DFT results

[DFT (LDA)] ReSnS₂Se₂ in #156 (remark: another spin order may be lower): magnetic moment = 0.76 μB per formula unit
[DFT-r2SCAN] Cs₂Nb₃Sn₅I in #166: magnetic moment = 0.00 μB/formula unit
[DFT-r2SCAN] LaIr₂P in #180: net moment = 0.00 μB/formula unit
[DFT (LDA)] PuGa2 in Fd-3m (remark: another spin order may be lower): total magnetic moment per formula unit = 5.44 μB
[r2SCAN+rVV10] CrV₂Se₂S₄ in #7: net moment per formula unit = 0.00 μB
[optB88-vdW] IrNi₂Cu in #47: magnetic moment = 0.47 μB per formula unit
[DFT-PBEsol] MnCoNiGe in #216: total magnetic moment = 4.78 μB/formula unit
[DFT (LDA)] DyCu₂Si₂ in #139 (remark: 4f moments left out): net magnetic moment = 0.00 μB/formula unit
[DFT-r2SCAN] K₃V₈O₁₇ in #8 (remark: another spin order may be lower): net moment per formula unit = 8.99 μB
[DFT-r2SCAN] TiO(SO₄)·H₂O in #19: net moment per formula unit = 0.00 μB
[DFT-PBE] CrTaC₂ in #166 (remark: another spin order may be lower): magnetic moment = 1.70 μB per formula unit
[r2SCAN+U] BaLaCoPtO₆ in #148: magnetic moment = 1.0 μB/formula unit